Simulation summary

scandium nickel carbide (Sc4Ni2C5) [Pmm2] was studied in r2SCAN, where its energy above hull (E_hull) equals 0.0 meV atom⁻¹, its E_coh equals 6.31 eV atom⁻¹, its DOS at E_F equals 0.21 per eV per atom, its unrenormalized Sommerfeld coefficient γ_0 equals 5.5 mJ/(mol K²) and its calculated density equals 4.57 g/cm3.